LaMnRuGe2 in I-4m2, #119 by r²SCAN => volume 18.8 Å³/atom
Mn2GeO4 in Pnma, #62, at 600 K by r2SCAN+U => lattice thermal conductivity 2.1 W/(m K), isotopically pure lattice thermal conductivity 2.1 W/(m K), lattice thermal conductivity in 100 nm grains 1.8 W/(m K), lattice thermal diffusivity 0.66 mm²/s, isochoric heat capacity 3.15 MJ/(m³ K), heat capacity weighted anharmonic linewidth percent of frequency 7.3
E-phase TiNiSi, (201) facet, no spin by r²SCAN => work function 4.18 eV
shandite-type Pd3Pb2Se2 by r²SCAN => absorption of a small sphere in water (400 to 700 nm) 13 μm²/μm³, absorption of a small sphere in water (700 to 1350 nm) 5.5 μm²/μm³
LaCuS2 in P21/c, #14, Zr atom occupying a La lattice site (ZrLa), in the growth that favours it most by r2SCAN with HSE06 band edges (remark: further charges may be stable) => formation energy with Fermi level in mid gap 1.05 eV
Y3Ga5SiO14 in P3, #143 by HSE => calculated band gap 5.46 eV
HgCd3Cl8 in R-3m, #166, small hole polaron by r2SCAN+rVV10 => trapping energy 0.43 eV, level above valence band 1.18 eV, distortion energy 0.75 eV
Hf2Ti3Si4 in P21/c, #14 by r²SCAN => states at Fermi level with spin-orbit coupling 0.53 per eV per atom, cohesive energy with spin-orbit coupling 5.86 eV/atom
CaFe2Sb2(PO4)6 in R-3, #148 by r2SCAN+U => largest spin moment within a sphere 4.05 μB
LaYZn2Ge2 in P63/mmc, #194 by r²SCAN => field gradient Vzz (La) 5.66 ×10²¹ V/m², field gradient's asymmetry (La) 0.00, quadrupole coupling size (La) 28.2 MHz, highest NQR line (La) 6.04 MHz, field gradient Vzz (Zn) 2.87 ×10²¹ V/m², field gradient's asymmetry (Zn) 0.00
Hf6ZnIn2 in P-62m, #189 by r²SCAN => reflectance (450 nm) 43 %, reflectance (550 nm) 56 %, reflectance (633 nm) 58 %, reflectance (650 nm) 58 %
C14 TiZn2 in P63/mmc by GGA-PBEsol => net moment 0.37 μB/atom